FeSeTe (P2/m) by r2SCAN → net spin moment (with spin-orbit coupling) 0.12 μB per formula unit
Cs2InO12W3 (R-3m) by r2SCAN → net spin moment (with spin-orbit coupling) 1.00 μB per formula unit
Ag2GaSe4Sn (I-4) by r²SCAN+rVV10 → net spin moment (with spin-orbit coupling) 0.39 μB per formula unit
Co2HfNb4Se12 (C2/m) by r²SCAN+rVV10 → net spin moment (with spin-orbit coupling) 0.66 μB per formula unit